With r2SCAN+rVV10, we obtain for cubic Np3Te4 (I-43d, cubic) a N_6d(EF) of Np in states/(eV·Np atom) of 0.48, a N_5f(EF) of Np in states/(eV·Np atom) of 0.69, a N_5s(EF) of Te in states/(eV·Te atom) of 0.007 and a N_5p(EF) of Te in states/(eV·Te atom) of 0.059.
With r²SCAN, we obtain for orthorhombic Mn2Pd5Zn (Pbam, orthorhombic) a N_3d(EF) of Mn in states/(eV·Mn atom) of 0.16, a N_4d(EF) of Pd in states/(eV·Pd atom) of 0.12 and a N_3d(EF) of Zn in states/(eV·Zn atom) of 0.003.
Calculations on Ti3NbO8 (P2/m) with r2SCAN+U yield a N_3d(EF) of Ti in states/(eV·Ti atom) of 0.86, a N_4d(EF) of Nb in states/(eV·Nb atom) of 0.94 and a N_2p(EF) of O in states/(eV·O atom) of 0.034.
Calculations on orthorhombic YAgInSn (Pmmm, orthorhombic) with r²SCAN yield a N_4d(EF) of Y in states/(eV·Y atom) of 0.51, a N_4d(EF) of Ag in states/(eV·Ag atom) of 0.047, a N_5s(EF) of In in states/(eV·In atom) of 0.058, a N_5p(EF) of In in states/(eV·In atom) of 0.28, a N_5s(EF) of Sn in states/(eV·Sn atom) of 0.032 and a N_5p(EF) of Sn in states/(eV·Sn atom) of 0.20.
Calculations on orthorhombic La4ZnGaO (Cmcm, orthorhombic) with r²SCAN yield a N_5d(EF) of La in states/(eV·La atom) of 0.93, a N_4f(EF) of La in states/(eV·La atom) of 0.16, a N_3d(EF) of Zn in states/(eV·Zn atom) of 0.012, a N_4s(EF) of Ga in states/(eV·Ga atom) of 0.015, a N_4p(EF) of Ga in states/(eV·Ga atom) of 0.29 and a N_2p(EF) of O in states/(eV·O atom) of 0.028.
With r²SCAN, we obtain for tetragonal Ba5Sr4 (I4/mmm, tetragonal) a N_5d(EF) of Ba in states/(eV·Ba atom) of 0.87 and a N_4d(EF) of Sr in states/(eV·Sr atom) of 0.70.
With r²SCAN, we obtain for trigonal InNb6S8 (P-3, trigonal) a N_5s(EF) of In in states/(eV·In atom) of 0.040, a N_5p(EF) of In in states/(eV·In atom) of 0.52, a N_4d(EF) of Nb in states/(eV·Nb atom) of 0.30 and a N_3p(EF) of S in states/(eV·S atom) of 0.051.
With r²SCAN, we obtain for orthorhombic CaAu7Zn5 (Imm2, orthorhombic) a N_3d(EF) of Ca in states/(eV·Ca atom) of 0.29, a N_5d(EF) of Au in states/(eV·Au atom) of 0.059 and a N_3d(EF) of Zn in states/(eV·Zn atom) of 0.007.
Calculations on monoclinic Pd3Pt4Al2 (C2/m, monoclinic) with r²SCAN yield a N_4d(EF) of Pd in states/(eV·Pd atom) of 0.60, a N_5d(EF) of Pt in states/(eV·Pt atom) of 0.52 and a N_3p(EF) of Al in states/(eV·Al atom) of 0.21.
Calculations on tetragonal Ca2Ni4AlGe3 (P-4m2, tetragonal) with r²SCAN yield a N_3d(EF) of Ca in states/(eV·Ca atom) of 0.42, a N_3d(EF) of Ni in states/(eV·Ni atom) of 0.67, a N_3p(EF) of Al in states/(eV·Al atom) of 0.46, a N_4s(EF) of Ge in states/(eV·Ge atom) of 0.042 and a N_4p(EF) of Ge in states/(eV·Ge atom) of 0.50.
With r²SCAN, we obtain for tetragonal ordered Ta2W0.5Mo2.5 (P4/mmm, tetragonal) a N_5d(EF) of Ta in states/(eV·Ta atom) of 0.30, a N_5d(EF) of W in states/(eV·W atom) of 0.21 and a N_4d(EF) of Mo in states/(eV·Mo atom) of 0.46.
With r²SCAN, we obtain for C54 titanium digermanide a N_3d(EF) of Ti in states/(eV·Ti atom) of 0.68, a N_4s(EF) of Ge in states/(eV·Ge atom) of 0.015 and a N_4p(EF) of Ge in states/(eV·Ge atom) of 0.12.